{"compound": "Hg3CdSe2Te2", "space_group": "Pmm2, No. 25", "method": "AM05", "volume of the unit cell [Å³]": 250.4, "number of formula units Z": 1}
{"compound": "CaGa", "space_group": "Cmcm", "method": "PET-OMAD-S (machine-learned potential)", "volume of the unit cell (Z = 4) [Å³]": 200.1}
{"compound": "ZrMo2Si3C6", "space_group": "P3m1, No. 156", "method": "r²SCAN", "volume of the unit cell [Å³]": 144.8, "number of atoms in the cell": 12}
{"compound": "Sc6FeZn5", "space_group": "Immm, No. 71", "method": "r²SCAN", "volume of the unit cell [Å³]": 433.7, "number of formula units Z": 2}
{"compound": "Co4GeSi3", "space_group": "R3, No. 146", "method": "r²SCAN", "volume of the unit cell (hexagonal axes) [Å³]": 261.3, "number of formula units Z": 3}
{"compound": "Ca2BiNbO6", "space_group": "C2/m", "method": "SevenNet-0 (machine-learned potential)", "volume of the unit cell [Å³]": 287.4, "number of atoms in the cell": 20}
{"compound": "Pd2Al", "space_group": "I4/mcm, No. 140", "method": "MACE-MPA-0 (machine-learned potential)", "volume of the unit cell [Å³]": 184.3, "number of atoms in the cell": 12}
{"compound": "Al3As2Sb", "space_group": "P3m1", "method": "SCAN", "volume of the unit cell (6 atoms) [Å³]": 149.5}
{"compound": "C6H6N4Ni", "space_group": "Pbcn", "method": "r²SCAN+rVV10", "volume of the unit cell (68 atoms) [Å³]": 654.2}
{"compound": "GeC7", "space_group": "P-43m, No. 215", "method": "GFN1-xTB (tight binding)", "volume of the unit cell [Å³]": 57.07, "number of atoms in the cell": 8, "volume per atom [Å³]": 7.133}
{"compound": "blue gold (AuIn2)", "method": "GGA-PBEsol", "volume of the unit cell [Å³]": 278.4, "number of formula units Z": 4}
{"compound": "Co2Cu3Ni3", "space_group": "Pm, No. 6", "method": "EAM (force field)", "volume of the unit cell (Z = 1) [Å³]": 90.24}